CaNiP4O12 (C2/c), at 300 K; r2SCAN+U; thermal-conductivity-weighted median phonon group velocity 2.5 km s⁻¹
Y2Sc3Rh2 (C2/m, monoclinic); DFT-r2SCAN; fractional change in magnetic moment per fractional change in volume 1.67; K 68.8 GPa
amorphous In2O3-Ga2O3-WO3 (molar ratio 42:26.1:31.9); r2SCAN+rVV10 (remark: a learned potential made the glass); mass density 6.41 g/cc
NiCo5Se12 (C2/m, monoclinic); r2SCAN+rVV10; nearest-neighbour Co–Se distance 2.35 Å; nearest-neighbour Ni–Se distance 2.37 Å
Cd2AsI (I-42d, tetragonal), at 3 GPa; CAM-B3LYP; calculated bandgap 3.95 eV
cubic zirconia(111)/1L tungsten disulfide; r2SCAN+rVV10 (remark: this method missed its lab check); zero-frequency relative permittivity of the film's bulk crystal in the out-of-plane direction 37.8; high-frequency relative permittivity ε_∞ of the film's bulk crystal along the interface normal 5.33
Cu3MnV4O14 (P1, triclinic); DFT-HSE06; size of the largest magnetic moment inside any manganese atomic sphere 4.03 Bohr magnetons; size of the largest magnetic moment inside any copper atomic sphere 0.76 Bohr magnetons
MnFe3In2O9 (Cmcm, orthorhombic); r2SCAN+U+rVV10; calculated E_g (direct) 1.44 eV
NdCuOTe (P4/nmm, tetragonal), conduction electrons; r2SCAN with spin–orbit coupling; 900 K Seebeck coefficient when doped to 1e+18 carriers per cubic centimeter -752 μV K⁻¹; 900 K Seebeck coefficient when doped to 1e+19 carriers per cubic centimeter -555 μV K⁻¹; 900 K Seebeck coefficient when doped to 1e+20 carriers per cubic centimeter -358 μV K⁻¹; 900 K Seebeck coefficient when doped to 1e+21 carriers per cubic centimeter -168 μV K⁻¹
Ca2LaInN (P4/mmm, tetragonal); r2SCAN+rVV10; Im ε_inter at ħω = 0.5 eV 19; Im ε_inter at ħω = 0.75 eV 11; Im ε_inter at ħω = 1 eV 5.0; Im ε_inter at ħω = 1.25 eV 4.3; Im ε_inter at ħω = 1.5 eV 5.5; Im ε_inter at ħω = 2 eV 8.7
Pt6GaSn (P4/mmm); DFT-r2SCAN; Sn 5s orbital occupancy per atom 1.4; Sn 5s-band center vs. E_F (occupied states) -7.94 eV; Sn 5p orbital occupancy per atom 2.5; Sn 5p-band center vs. E_F (occupied states) -5.31 eV
La3NiAl3Si2 (P-62m, hexagonal); DFT-r2SCAN; DOS at E_F 0.46 per eV per atom